Simulation summary

We ran r2SCAN on ScGaSiO5 (P-1) and found that its unit cell volume (Z = 4) is 347.8 Å³.
When iridium aluminum fluoride (IrAlF6) (R-3) is calculated with r2SCAN, the unit cell volume (hexagonal axes, 24 atoms) is 271.1 Å³.
When CdCuTeF (P4/nmm) is calculated with r2SCAN, the unit cell volume is 145.4 Å³ and the number of formula units Z is 2.
When the Nb-Ga-Al compound NbGa2Al (I4/mmm) is calculated with r2SCAN, the unit cell volume (Z = 2) is 124.3 Å³.
When LiGe2P3 (Imm2) is calculated with r2SCAN, the unit cell volume (12 atoms) is 244.6 Å³.
We ran HSE06 on lanthanum silver gallium sulfide (LaAg2GaS4) (I-42m) and found that its unit cell volume (Z = 2) is 348.3 Å³.
When hafnium niobium tantalum silicide (HfNbTa4Si12) (I222) is calculated with SevenNet-l3i5 (machine-learned potential), the unit cell volume is 536.9 Å³, the number of atoms in the cell is 36 and the volume per atom is 14.91 Å³.
When gallium aluminum antimonide (GaAl5Sb6) (P3m1) is calculated with PBEsol, the unit cell volume (12 atoms) is 348.9 Å³.
When Ti10GaSb6 (P-31m) is calculated with r2SCAN, the unit cell volume is 311.8 Å³ and the number of formula units Z is 1.
We ran PBEsol on Ba2N (dibarium nitride) (R-3m) and found that its unit cell volume (hexagonal axes) is 303.9 Å³, its number of atoms in the cell is 9 and its volume per atom is 33.76 Å³.
When calcium metagermanate perovskite (Pnma) is calculated with HSE06, the unit cell volume is 206.5 Å³ and the number of atoms in the cell is 20.
We ran r2SCAN+rVV10 on thallium gadolinium bromide (TlGdBr6) (F222) and found that its unit cell volume is 2923 Å³ and its number of formula units Z is 8.